At the r²SCAN+rVV10 level, osmium monosilicide [#216] shows a formation energy of 0.7 eV/atom. As measured, OsSi (P213) has a formation enthalpy of -65.2 kJ/mol (298 K).
According to BEEF-vdW, the AlZr2Si2 (100) surface [#71] (3.9 Å thick layer) has a workfunction of 4.6 eV.
According to r²SCAN+rVV10, YBaLiCl6 [#163] has an average QTAIM charge of Li of 0.92 e, an average QTAIM charge of Ba of 1.65 e, an average QTAIM charge of Y of 2.19 e and an average QTAIM charge of Cl of -0.79 e.
At the r²SCAN+rVV10 level, ZrTeSe2 [#11] shows a V/N of 26 Å3/atom.
At the r²SCAN+rVV10 level, I4/mmm TiAl3(101) on I41/a NbO2(101) shows a shortest interfacial contact distance of 1.77 angstrom and an interfacial dipole shift of 0.89 eV.
At the r²SCAN + SOC level, SnCa2Na4P4 [#9] shows a magnitude of the valence-band spin splitting of 0.00 meV and a conduction-band spin splitting of 0.00 meV.
At the r²SCAN level, AgCa2Ge [#123] shows a lightness (L*) of 79, a redness (a*) of 1, a yellowness (b*) of 7 and a C* of 7.
According to r²SCAN, chalcopyrite In0.5Ga0.5P has a rigidity modulus of 44.3 GPa, a Young's modulus of 112 GPa, a Poisson ratio of 0.26, a D_calc of 4.48 g/cm³, a bulk modulus of 77.3 GPa and a universal anisotropy index A^U of 0.53.